{"compound": "crystal of AlN with magnesium doping of 10^16.2 per cm³, thermally annealed at 850 °C following 900 °C growth at anion share 1 under hydrogen at 10^0 bar", "method": "VASP (PBEsol with hybrid band edges)", "remark": "hydrogen from H2 or its compound with the anion, whichever gives it the lower chemical potential", "acceptor level above the valence band maximum [eV]": 1.22}
{"compound": "magnesium-doped c-GaN with a doping level of 10^15.2 cm⁻³, grown in 10^0 bar of hydrogen at 1400 °C (anion share 1) and post-annealed at 900 °C", "method": "VASP (PBEsol with hybrid band edges)", "remark": "hydrogen from H2 or its compound with the anion, whichever gives it the lower chemical potential", "acceptor level above the valence band maximum [eV]": 0.127}
{"compound": "GaSb, doped with 10^20.7 cm⁻³ Zn and 10^19.7 cm⁻³ Te, grown at 700 °C with anion share 0.78", "method": "HSE (33% exact exchange) with Kumagai-Oba correction", "acceptor level above the valence band maximum [eV]": 0.0106}
{"compound": "4H polytype of SiC containing 10^18.3 Al dopant atoms/cm³ after growth at 1350 °C in a 10^−1 bar hydrogen ambient with anion share 1", "method": "HSE06 defect energies with charge correction", "remark": "hydrogen from H2 or its compound with the anion, whichever gives it the lower chemical potential", "acceptor level above the valence band maximum [eV]": 0.213}
{"compound": "crystal of WS2 with niobium doping of 10^20.17 per cm³, thermally annealed at 600 °C following 950 °C growth at anion share 0.6 under hydrogen at 10^−3.5 bar", "method": "HSE06 with PBEsol spin-orbit shift", "remark": "hydrogen from H2 or its compound with the anion, whichever gives it the lower chemical potential", "acceptor level above the valence band maximum [eV]": 0.177}
{"compound": "crystal of silicon grown at 1100 °C with indium impurities at a density of 10^15.3 cm⁻³", "method": "HSE (25% exact exchange in Si, 33% in Ge)", "acceptor level above the valence band maximum [eV]": 0.131}
{"compound": "ZnTe grown at 750 °C (anion share 0.6) with P at a doping level of 10^17.65 cm⁻³", "method": "HSE (33% exact exchange) with PBEsol spin-orbit shift", "acceptor level above the valence band maximum [eV]": 0.0447}
{"compound": "CdTe grown at 900 °C (anion share 1) with Cu at a doping level of 10^20.5 cm⁻³", "method": "HSE (33% exact exchange) with PBEsol spin-orbit shift", "acceptor level above the valence band maximum [eV]": 0.100}
{"compound": "600 °C-grown CuInSe2 + 30% CuGaSe2 alloy (anion share 1, Cu share 1, Zn dopant at 10^17 atoms/cm³)", "method": "VASP (PBEsol)", "acceptor level above the valence band maximum [eV]": 0.0393, "supersaturation of the dopant [eV]": -0.799}
{"compound": "SnSe grown at 700 °C (anion share 1) with Li at a doping level of 10^20.3 cm⁻³", "method": "HSE (33% exact exchange)", "acceptor level above the valence band maximum [eV]": 0.00219}
{"compound": "beryllium-doped CuGaSe2 with a dopant concentration of 10^16 cm⁻³, grown at 880 °C with anion and copper shares of 0.62 and 1 respectively", "method": "Our DFT code (r2SCAN)", "acceptor level above the valence band maximum [eV]": 0.0408, "supersaturation of the dopant [eV]": -1.23}
{"compound": "4H polytype of SiC containing 10^16.1 Mg dopant atoms/cm³ after growth at 1600 °C in a 10^0 bar hydrogen ambient with anion share 1", "method": "VASP (PBEsol)", "remark": "hydrogen from H2 or its compound with the anion, whichever gives it the lower chemical potential", "acceptor level above the valence band maximum [eV]": 0.303, "log10 of the solubility limit in cm⁻³": 15.35, "supersaturation of the dopant [eV]": 0.280}
{"compound": "SnS grown at 500 °C (anion share 1) with Na at a doping level of 10^20.11 cm⁻³", "method": "HSE (33% exact exchange)", "acceptor level above the valence band maximum [eV]": 0.00140}
{"compound": "crystal of germanium grown at 690 °C with aluminum impurities at a density of 10^20.2 cm⁻³", "method": "HSE (25% exact exchange in Si, 33% in Ge)", "acceptor level above the valence band maximum [eV]": 0.00736}
{"compound": "sodium-doped CuAlS2 with a dopant concentration of 10^18.8 cm⁻³, grown at 700 °C with anion and copper shares of 1 and 0.5 respectively", "method": "HSE (33% exact exchange)", "acceptor level above the valence band maximum [eV]": 0.215}
{"compound": "SiGe:Ga (8% Ge, N_Ga = 10^20.7 cm⁻³, T_growth = 800 °C)", "method": "HSE (25% exact exchange in Si, 33% in Ge)", "acceptor level above the valence band maximum [eV]": 0.0480}
{"compound": "crystal of silicon grown at 650 °C with cadmium impurities at a density of 10^20.4 cm⁻³", "method": "Our DFT code (r2SCAN)", "acceptor level above the valence band maximum [eV]": 0.150, "supersaturation of the dopant [eV]": 1.91}
{"compound": "magnesium-doped CuScO2 with a dopant concentration of 10^20.2 cm⁻³, grown at 1100 °C with anion and copper shares of 0.7 and 0.5 respectively", "method": "VASP (PBEsol)", "acceptor level above the valence band maximum [eV]": 0.256}
{"compound": "boron-doped diamond (C) with [B] = 10^20 cm⁻³ grown at 1700 °C", "method": "HSE (25% exact exchange, 33% in cubic BN)", "acceptor level above the valence band maximum [eV]": 0.318}
{"compound": "GaSb grown at 680 °C with anion share 0.42, incorporating 20% GaAs and 10^19.2 zinc atoms per cm³", "method": "HSE (33% exact exchange) with PBEsol spin-orbit shift", "acceptor level above the valence band maximum [eV]": 0.0132}
{"compound": "CuI grown at 150 °C (anion share 0.8) with Li at a doping level of 10^16 cm⁻³", "method": "HSE (33% exact exchange) with PBEsol spin-orbit shift", "acceptor level above the valence band maximum [eV]": 0.150}